DFT results

With HSE06 + spin-orbit coupling, we obtain for the Ga0.4375Al0.5625Sb/InSb0.5P0.5 heterojunction grown on InSb0.5P0.5(001) a computed bandgap of Ga0.4375Al0.5625Sb of 1.16 eV.